Computed values

CaZn₂Sb₂ in P3̄m1, trigonal, Co(Zn), in the growth environment that most promotes this defect by r2SCAN+rVV10 with HSE06 band edges (remark: further charges may be stable) → formation energy with Fermi level at valence band top (charge +1) 1.39 eV, formation energy with Fermi level at valence band top (charge 0) 0.78 eV, formation energy with Fermi level at valence band top (charge -1) 0.88 eV, formation energy with Fermi level at valence band top (charge -2) 1.82 eV
columbite-type nickel(II) niobate by r2SCAN+U → quadrupole coupling size (Nb) 60.9 MHz, highest NQR line (Nb) 10.1 MHz
CuI (copper monoiodide) in F4̄3m, cubic by dielectric-dependent hybrid r2SCAN → calculated band gap with spin-orbit coupling 2.96 eV [lab value: CuI (γ, cubic, F-43m): band gap 3.12 eV (direct, at low temperature)]
Ag₂HgGeTeS₃ in Cm, monoclinic by HSE06 with spin–orbit coupling → undoped Seebeck coefficient with scattering by density of states (600 K) -654 μV/K, undoped Seebeck coefficient with scattering by density of states (900 K) -427 μV/K
ZrNiRhGa in I4̄m2, tetragonal by r2SCAN → quadrupole coupling size (Ni) 19.7 MHz, highest NQR line (Ni) 9.87 MHz, field gradient Vzz (Rh) -5.28 ×10²¹ V/m², field gradient's asymmetry (Rh) 0.00, field gradient Vzz (Ga) 2.25 ×10²¹ V/m², field gradient's asymmetry (Ga) 0.00
InOF(011)/ThSiO₄(100) heterointerface by r2SCAN+rVV10 with HSE06 band edges → valence offset (film less substrate) 0.27 eV, conduction offset (film less substrate) -3.39 eV
VFeRhGa in F4̄3m, cubic by r2SCAN → elastic constant (C11) 253 GPa, elastic constant (C12) 168 GPa, elastic constant (C44) 114 GPa
Nb₃Al₂C in P4₁32, cubic, F(C), 1 in every 4 substituted by MS1 → calculated gap between filled and empty levels 0.000 eV
V₂W₃ in P1̄, triclinic by r2SCAN → mean Bader basin volume (V) 10.6 Å³, mean Bader basin volume (W) 17.6 Å³
Ac₂MnIrO₈ in P1̄, triclinic by r2SCAN+U shifted to the HSE06 gap → refractive index at 589 nm (at 30° from a) 2.14, refractive index at 589 nm (at 34° from b) 3.06, refractive index at 589 nm (at 33° from c) 3.49
YTlGeBr₆ in P312, trigonal by r2SCAN → lattice constant a 7.260 Å, lattice constant c 7.136 Å, density 4.309 g/cm³, mean distance to the nearest neighbour 2.862 Å
BaCaSiS₄ in P2₁/m, monoclinic, holes by HSE06 with spin–orbit coupling → Seebeck coefficient at 300 K (doping 1e+18 per cm³) 570 μV/K, Seebeck coefficient at 300 K (doping 1e+19 per cm³) 374 μV/K, Seebeck coefficient at 300 K (doping 1e+20 per cm³) 194 μV/K, Seebeck coefficient at 300 K (doping 1e+21 per cm³) 52 μV/K
SrPtSb in P6̄m2, hexagonal by r2SCAN+rVV10 → states at the Fermi level per eV per atom of its element (Sr 4d) 0.26, states at the Fermi level per eV per atom of its element (Pt 5d) 0.36, states at the Fermi level per eV per atom of its element (Sb 5s) 0.025, states at the Fermi level per eV per atom of its element (Sb 5p) 0.60
SrNiTiS₃ in P2₁/m, monoclinic by r2SCAN → shear modulus 42.5 GPa, Young's modulus 107 GPa, Poisson ratio 0.25, density 4.25 g/cm³, hydrostatic bulk modulus 71.3 GPa, universal anisotropy index 0.82
Rb₃AcBi₂Se₆ in C2/m, monoclinic by r2SCAN+rVV10 shifted to the HSE06 gap → calculated onset above band gap 0.27 eV, onset of direct absorption at 10 per μm 3.07 eV, direct absorption at 589 nm 0.00 per μm, efficiency of an ideal solar cell 0.5 μm thick by direct absorption 4.5 %
Be₃Mn₄Si₃O₁₂Se in P4̄3n, cubic by r2SCAN+U → electron effective mass 0.45 m_e